[r2SCAN] Zr2InB2 [Cmmm]: plasma energy ħω_p = 4.21 eV, rms band velocity at the Fermi level = 5.52 ×10⁵ m/s, product of electrical resistivity ρ and carrier mean free path λ = 16.9 ×10⁻¹⁶ Ω m², lowest Drude plasma frequency = 3.79 eV, largest principal plasma frequency = 4.67 eV, resistivity–mean free path product along the best axis = 14.3 ×10⁻¹⁶ Ω m²
[r2SCAN] orthorhombic Y₃GeS₂ [#71]: interband part of Im ε(ω) at a photon energy of 3 eV = 7.9, interband part of Im ε(ω) at a photon energy of 5 eV = 5.9
[r2SCAN] orthorhombic FeCoAlB₂ [#38]: interband part of Im ε(ω) at a photon energy of 0.5 eV = 28, interband part of Im ε(ω) at a photon energy of 0.75 eV = 28, interband part of Im ε(ω) at a photon energy of 1 eV = 18, interband part of Im ε(ω) at a photon energy of 1.25 eV = 14, interband part of Im ε(ω) at a photon energy of 1.5 eV = 14, interband part of Im ε(ω) at a photon energy of 2 eV = 15
[r2SCAN] beta-silicon nitride, H–Ge complex (Hᵢ–Ge(Si)): binding energy of the complex for Ge(Si)⁰ + Hᵢ⁺¹ → (Ge(Si)–Hᵢ)⁺¹ (positive = bound) = 0.07 eV, binding energy of the complex for Ge(Si)⁰ + Hᵢ⁻¹ → (Ge(Si)–Hᵢ)⁻¹ (positive = bound) = 0.79 eV
[r2SCAN+rVV10] Ag2GaSbTe4 [Fmm2]: elastic stiffness constant C11 = 54.4 GPa, elastic stiffness constant C12 = 22.5 GPa, elastic stiffness constant C13 = 23.3 GPa, elastic stiffness constant C22 = 103 GPa, elastic stiffness constant C23 = 38.3 GPa, elastic stiffness constant C33 = 33.3 GPa
[r2SCAN+rVV10 shifted to the HSE06 gap] rhombohedral Sr₃HgBr₈ [#166]: refractive index for 589 nm light polarised normal to the c axis = 1.92, refractive index along the c axis at 589 nm = 1.89
[r2SCAN] tetragonal Lu₂Pd₂Pb [#127]: formation energy per atom = -0.9 eV per atom
[AM05] Nb7Ru [Im-3m], +4.5% uniaxial strain along [001]: D(E) averaged from about 0.2 eV below to about 0.2 eV above EF = 1.062 states/eV per atom
[r2SCAN] Ta2VMo [P4/mmm]: Bader volume averaged over Ta sites = 17.4 Å³, Bader volume averaged over V sites = 13.2 Å³, Bader volume averaged over Mo sites = 17.9 Å³
[r2SCAN] rhombohedral HfTiN₂ [#166]: crystallographic density Dx = 9.95 g cm⁻³, energy relative to competing phases = 41 meV/atom, cohesive energy = 7.05 eV per atom, density of states at the Fermi level = 0.39 per eV per atom
[r2SCAN] CoPd [Pmma]: d(log moment)/d(log volume) = 0.17, modulus of hydrostatic compression = 188 GPa
[r2SCAN] Ruddlesden–Popper Li₂La₂Ti₃O₁₀: shear modulus = 79.7 GPa, Young's modulus of elasticity = 199 GPa, lateral contraction ratio ν = 0.25, crystallographic density Dx = 5.06 g cm⁻³, modulus of hydrostatic compression = 117 GPa, AU = 1.2
[r2SCAN] orthorhombic NaLiY₂F₈ [#63]: r2SCAN Eg w/o SOC = 8.23 eV
[r2SCAN+rVV10] kesterite Cu₂ZnSnS₄ (100)/cubic ZnS (100): shortest film–substrate distance = 2.26 angstrom
[r2SCAN] tetragonal ZrTi₂Fe [#123]: Zr-site Vzz = -3.15 ×10²¹ V/m², η of the EFG at Zr = 0.00, magnitude of the Zr quadrupole coupling constant = 13.4 MHz, Zr NQR frequency ν_NQR (highest line) = 4.02 MHz, Ti-site Vzz = 0.89 ×10²¹ V/m², η of the EFG at Ti = 0.00
[r2SCAN] tetragonal ScRhBi₂ [#129]: magnetic moment = 0.0 μB/atom
[HSE06 + SOC] monoclinic BaSi(AsO₄)₂ [#12], hole carriers: absolute Seebeck coefficient S(T = 900 K) at doping level N = 1e+18 cm⁻³ = 790 uV/K, absolute Seebeck coefficient S(T = 900 K) at doping level N = 1e+19 cm⁻³ = 592 uV/K, absolute Seebeck coefficient S(T = 900 K) at doping level N = 1e+20 cm⁻³ = 393 uV/K, absolute Seebeck coefficient S(T = 900 K) at doping level N = 1e+21 cm⁻³ = 194 uV/K
[r2SCAN+rVV10] Rb3U2TiTe6 [C2/m]: electronic density of states N(EF) with SO coupling = 0.30 per eV per atom
[r2SCAN] hexagonal Zr₆NiBi₂ [#189]: V/N = 22 Å³/atom
[SG4] tetragonal TiW₅Sb₂ [#115]: D(E) averaged from about 0.2 eV below to about 0.2 eV above EF = 0.527 states/eV per atom
[r2SCAN+rVV10] ErCl3 [C2/m], at 300 K: phonon thermal conductivity (κph) = 1.2 W/m·K, lattice thermal conductivity without isotope scattering = 1.2 W/m·K, lattice contribution to the thermal conductivity with 100 nm grains = 0.96 W/m·K, lattice thermal diffusivity = 0.90 mm²/s, CV = 1.34 MJ/(m³ K), specific-heat-weighted anharmonic phonon linewidth in percent of frequency = 3.8
[r2SCAN and r2SCAN+rVV10] CaAl2Te4 [P4/nbm]: total (electronic + ionic) dielectric constant = 12
[r2SCAN+rVV10 shifted to the HSE06 gap] Li2SnGeSe4 [Cm]: n∞ = 2.79, high-frequency dielectric constant = 7.78, refractive index at a wavelength of 589 nm = 3.32, long-wavelength birefringence = 0.295, optical birefringence at 589 nm = 0.751, direct absorption edge (α = 1 μm⁻¹) = 2.27 eV
[r2SCAN] tetragonal La₂Cu₂O₂SeS [#99]: centre of the most intense infrared absorption band = 308 1/cm, intensity of the strongest infrared line = 2633 km/mol, total infrared absorption intensity = 5438 km/mol, highest longitudinal-optic (LO) polar mode frequency = 551 1/cm